First-principles data

r²SCAN predicts that WB6 in R-3c has a D_calc of 7.44 g/cc, an energy relative to the most stable decomposition products of 80 meV/atom, a cohesive energy of 6.54 eV atom⁻¹ and a total density of states (TDOS) at EF of 0.17 per eV per atom.

optB88-vdW gives neutral interstitial C in VNb2Si2 in P4/mbm (30-atom simulation cell, with respect to the elemental phases) (remark: doubtful: it includes the strain energy of another functional's geometry) a formation enthalpy of -0.06 eV.

GGA-PBEsol gives Pb3Nb5 in Cmmm a lowest q = 0 optical phonon frequency ν_opt (minus sign if imaginary) of 51.75 cm-1.

r²SCAN predicts that Sb-site Ge in Au2InSb in P4/mmm (sublattice concentration 1/8) has a density of states within about 0.4 eV of the Fermi energy of 0.398 states/eV per atom.

r2SCAN+D3(BJ) predicts that LiNaS in P4/nmm (remark: doubtful: it includes the strain energy of another functional's geometry) has a formation energy per atom of -1.48 eV atom⁻¹.

r2SCAN shifted to the HSE06 gap + SOC predicts that Pb2Cs3I3Br4 in Immm has a calculated blueshift of the absorption onset from the bandgap of 0.00 eV, an energy at which direct absorption first reaches 10 per micrometre of 2.50 eV, a linear absorption coefficient (direct transitions, 589 nm) of 5.2 per μm and a η_max of an ideal 0.5 μm thick solar cell (direct transitions only) of 30.3 %.

r2SCAN with HSE06 band edges gives the ZrVSi/SiGe(001) metal-semiconductor junction (remark: this method failed its lab check) a φBn of 0.33 eV and a φBp of 0.71 eV.

r2SCAN + SOC gives Mo3VGaS8 in R3m a magnetic anisotropy constant K of -1.27 MJ/m³, a magnetic anisotropy ΔE of -1.8 meV per magnetic atom and a total spin magnetisation (μ₀M_spin) of 0.10 T.

HSE06 gives CsCaCl3F18 in P3 a calculated minimum direct band gap of 4.73 eV.

HSE06 gives Cs2NaMoF6 in Fm-3m a largest absolute integrated magnetization in any Mo atomic sphere of 1.75 μ_B.

r²SCAN predicts that Pd6ScLa in P4/mmm has an average Bader charge of La of 1.45 e, an average Bader charge of Sc of 1.67 e and an average Bader charge of Pd of -0.52 e.

rVV10 gives Zr3S2Se4 in P3m1 a lowest q = 0 optical phonon frequency ν_opt (minus sign if imaginary) of 21.81 cm-1.

DD-r2SCANH with spin-orbit coupling predicts that perovskite LuLaO3 has an Eg^dir − Eg (DD-r2SCANH) of 0.09 eV.

r²SCAN gives RuZr6Sb2 in P-62m an interband contribution to ε2 at 3 eV of 14 and an interband contribution to ε2 at 5 eV of 11.

r²SCAN predicts that VAuO3 in Pnma has a magnetic moment per atom of 0.00 μB/atom.

r2SCAN+rVV10 with HSE06 band edges predicts that the P-6m2 LiPd(10-10)/Pnma LaYO3(100) interface (remark: this method failed a lab check: a barrier's change between two metals on one substrate) has a φBn of 2.95 eV and a φBp of 3.41 eV.